Calculated properties

Crystal, Space group, Theory, Remark, Magnetic moment [μB per atom], experimental value
V3Rh2, I4/mmm, r2SCAN meta-GGA, -, 0.00, -
AuPbAg2Cl8, "P2/m, monoclinic", r²SCAN+rVV10, -, 0.09, -
RbFeMo2O8, P-3m1, PBE+U, in its own antiferromagnetic order, 0.00, -
AgSi2As3, Cc, r2SCAN meta-GGA, -, 0.00, -
TiNi4Ir, F-43m, r2SCAN meta-GGA, -, 0.27, -
TiKBr3, "P1, triclinic", r²SCAN+U+rVV10, -, 0.00, -
TiIn2MnO6, "R3, rhombohedral", r²SCAN+U, -, 0.50, -
Fe5W2Ta3Li3Ge5, "C2, monoclinic", r²SCAN+rVV10, -, 0.00, -
In31OsTe16S32, Cm, r²SCAN+rVV10, the magnetic order is undecided, 0.01, -
cubic RbNiF3, Pm-3m, r²SCAN+U, -, 0.00, "RbNiF3 (6H, P63/mmc): saturation moment per atom 0.152 μB"
Mn3Ta2O8, I41/a, r²SCAN+U, -, 0.00, -
chromium mononitride (CrN), "P63/mmc, hexagonal", r2SCAN meta-GGA, -, 0.00, -